DFT results

HSE06 run on In7AsSb6 (I-4m2, no. 119), neutral As on the In site (site 2 of 4), 28-atom simulation cell finished: theoretical energy gap between occupied and unoccupied states = 0.156 eV
DD-r²SCANH+SOC run on ordered PbS0.6Se0.2Te0.2 (Imm2, no. 44) finished: theoretical energy gap between occupied and unoccupied states = 0.123 eV
HSE06 run on Al4In2P5Sb (Cm, no. 8), neutral Al vacancy (site 2 of 4), 36-atom simulation cell finished: theoretical energy gap between occupied and unoccupied states = 0.633 eV, total spin moment per cell = 1 μ_B, maximum local spin moment = 0.335 μ_B
PBEsol run on ordered Zr0.5Ti0.5GeTe (P4mm, no. 99), substitutional Bi on the Zr site, 1 out of 4 finished: theoretical energy gap between occupied and unoccupied states = 0.000 eV
r²SCAN run on In4CdSb4S (Cm, no. 8) finished: theoretical energy gap between occupied and unoccupied states = 0.000 eV
PBEsol run on SnCu2S2Se (Cm, no. 8), neutral Sn vacancy, 36-atom simulation cell finished: theoretical energy gap between occupied and unoccupied states = 0.000 eV
HISS run on Mo3TiSe4Te4 (P3m1, no. 156), neutral Mo vacancy (site 2 of 3), 36-atom simulation cell (remark: doubtful: the moment doesn't fit the electron count, so bands are partly filled on this k-mesh) finished: theoretical energy gap between occupied and unoccupied states = 0.000 eV, total spin moment per cell = 1.111 μ_B, maximum local spin moment = 0.847 μ_B
PBEsol run on Pb8S5Se3 (Pmm2), neutral H interstitial, 32-atom cell finished: theoretical energy gap between occupied and unoccupied states = 0.000 eV, theoretical largest energy gap near the Fermi level = 0.295 eV
HSE06 run on scandium orthoaluminate perovskite (Pnma, no. 62), substitutional Ti on the Sc site, 1 out of 8 finished: theoretical energy gap between occupied and unoccupied states = 3.124 eV, total spin moment per cell = 1 μ_B, maximum local spin moment = 0.809 μ_B
LDA run on ordered Ba0.25Ca0.75Se (P6_3/mmc, no. 194), neutral interstitial Ca, 48-atom simulation cell finished: theoretical energy gap between occupied and unoccupied states = 0.000 eV
PBEsol run on SnHgSrBa (F-43m, no. 216), neutral Hg on the Ba site, 32-atom simulation cell finished: theoretical energy gap between occupied and unoccupied states = 0.018 eV
HSE06 run on ordered Mg0.5Cd0.5Se0.75Te0.25 (C2, no. 5), substitutional Sb on the Se site (site 2 of 2), 1 out of 12 finished: theoretical energy gap between occupied and unoccupied states = 0.000 eV
optB88-vdW run on O1-NiO2 (P-3m1), Ru substituting for Ni, 1 in 9 finished: theoretical energy gap between occupied and unoccupied states = 0.000 eV
PBEsol run on ordered Cd0.5Hg0.5S0.5Te0.5 (P3m1, no. 156), neutral S vacancy (site 2 of 3), 36-atom simulation cell finished: theoretical energy gap between occupied and unoccupied states = 0.000 eV
LDA run on AlMnB (C2/m, no. 12), neutral H interstitial defect, 36-atom simulation cell finished: theoretical energy gap between occupied and unoccupied states = 0.000 eV
PBEsol run on In4P2AsSb (Cm), Ge substituting for P (site 3 of 4), 1 in 8 finished: theoretical energy gap between occupied and unoccupied states = 0.000 eV
r²SCAN run on chalcopyrite silver gallium ditelluride, substitutional Ge on the Te site, 1 out of 16 (remark: doubtful: the k-points may have missed a band edge, or a crossing of bands) finished: theoretical energy gap between occupied and unoccupied states = 0.323 eV